monoclinic CuGaSe3Zn (#8), nitrogen substituting for selenium, site 2a at 0.16 0 0.42, in the growth that favours it most | r2SCAN with HSE06 band edges | defect formation energy with E_F halfway between the VBM and CBM 1.89 eV
half-Heusler HfNiSn (#216), indium substituting for tin, in the growth that favours it most | r2SCAN with HSE06 band edges | defect formation energy with E_F halfway between the VBM and CBM 0.23 eV